Calculated properties

BeSnPSb (Cc), on the lattice of BeSnPAs
functional: PBEsol
Debye temperature (elastic): 329.9 K

Pd₇InP₂ (I4/mmm, tetragonal)
functional: r2SCAN
energy width ΔE of the hyperbolic window: 0.00 eV
average interband dielectric loss factor ε″ over the 800–2500 nm band: 34